Simulation summary

| Compound | Symmetry | Functional | Result |
|---|---|---|---|
| NaNiPaTe3 | P21/m | r2SCAN+rVV10 | energy above hull 69 meV/atom; cohesive energy 4.21 eV/atom; states at Fermi level 0.30 per eV per atom; unenhanced Sommerfeld coefficient 4.32 mJ/(mol K²); density 6.73 g/cm³; formation energy with spin-orbit coupling -0.820 eV/atom |
| CaYbNi4Ge2 | P-6m2 | r2SCAN | energy above hull 32 meV/atom; cohesive energy 4.29 eV/atom; states at Fermi level 0.76 per eV per atom; unenhanced Sommerfeld coefficient 14.24 mJ/(mol K²); density 7.26 g/cm³; formation energy with spin-orbit coupling -0.483 eV/atom |
| Pt2AgIn | Cmmm | r2SCAN | energy above hull 65 meV/atom; cohesive energy 4.48 eV/atom; states at Fermi level 0.29 per eV per atom; unenhanced Sommerfeld coefficient 2.72 mJ/(mol K²); density 15.19 g/cm³; formation energy with spin-orbit coupling -0.289 eV/atom |
| Ca3Al2Ge3 | Pnma | r2SCAN | energy above hull 0.0 meV/atom; cohesive energy 3.76 eV/atom; states at Fermi level 0.03 per eV per atom; unenhanced Sommerfeld coefficient 0.64 mJ/(mol K²); density 3.57 g/cm³ |
| Mg16IrAl12 | Cm | r2SCAN | energy above hull 37 meV/atom; cohesive energy 2.76 eV/atom; states at Fermi level 0.34 per eV per atom; unenhanced Sommerfeld coefficient 23.2 mJ/(mol K²); density 2.70 g/cm³; formation energy with spin-orbit coupling -0.078 eV/atom |
| Zr3V2Ge3 | P63/mcm | r2SCAN | energy above hull 39 meV/atom; cohesive energy 5.50 eV/atom; states at Fermi level 0.41 per eV per atom; unenhanced Sommerfeld coefficient 7.68 mJ/(mol K²); density 7.05 g/cm³ |
| Ti5Pt4Ga | P4/mmm | r2SCAN | energy above hull 26 meV/atom; cohesive energy 5.79 eV/atom; states at Fermi level 0.54 per eV per atom; unenhanced Sommerfeld coefficient 12.6 mJ/(mol K²); density 11.71 g/cm³; formation energy with spin-orbit coupling -0.888 eV/atom |
| FeRuS2 | P-4m2 | r2SCAN+rVV10 | energy above hull 190 meV/atom; cohesive energy 4.81 eV/atom; states at Fermi level 0.08 per eV per atom; unenhanced Sommerfeld coefficient 0.76 mJ/(mol K²); density 5.25 g/cm³ |